Calculated properties

compound, symmetry, system, functional, remark, result
tetragonal AlGa4Au3Ca2, "P-4m2, no. 115", -, r²SCAN, -, real part of the dielectric function at 633 nm -3.9; imaginary dielectric function ε2(633 nm) 13
tetragonal Zn2Ag2Ca, "I4/mmm, no. 139", "(100) surface, film thickness 6.3 Å", HSE, -, calculated energy gap 0.0 eV
orthorhombic In5Zn3La2, "Ibam, no. 72", -, r²SCAN, -, main component Vzz of the EFG tensor at La 4.91 ×10²¹ V/m²; ηQ(La) 0.08; magnitude of CQ(La) 24.4 MHz; maximum lanthanum nuclear quadrupole resonance (NQR) frequency 5.24 MHz
orthorhombic PtGeS, "Pca21, no. 29", -, HSE06 with spin–orbit coupling, -, "thermopower S (undoped, a direction, 900 K) -241 μV/K; intrinsic b-axis thermopower at 900 K 17 μV/K; Seebeck coefficient Sc of the undoped material at 900 K -375 μV/K"
hexagonal GaNiDy3Se7, "P63, no. 173", -, r²SCAN, -, non-4f contribution to the total magnetic moment 0.00 μB per formula unit
KZrSnF7, Pmna, -, r²SCAN, elastically unstable, mass density 4.11 g cm⁻³
ZrIr6Al, P4/mmm, "+2% uniaxial strain along [001], other dimensions held", WC, -, "near-Fermi-level density of states (DOS, window half-width ≈ 0.2 eV) 0.900 states/eV per atom"
rhombohedral Au3PdH, "R-3m, no. 166", -, r²SCAN, -, "vF (rms) 11.28 10⁵ m/s; plasma frequency ωp along a 7.88 eV; ωp (E ∥ b) 7.88 eV; ħω_p,c 7.21 eV"
cubic SnNa8P4, "Fd-3m, no. 227", -, r²SCAN, -, average volume per atom 24 Å^3/atom
tetragonal ZnAu, "I41/amd, no. 141", -, r²SCAN, -, small-sphere absorption in water over the 400–700 nm range 13 μm²/μm³; small-sphere absorption in water over the 700–1350 nm range 3.0 μm²/μm³
"fcc Pt(111)/cubic BeSe(110), fit 2", -, -, r2SCAN+rVV10, this method failed a lab check: work of separation, work of separation (WoS) 1.58 J/m²
monoclinic Ag2Ba3N, "C2/c, no. 15", -, r²SCAN, -, formation energy from the elements -0.3 eV/atom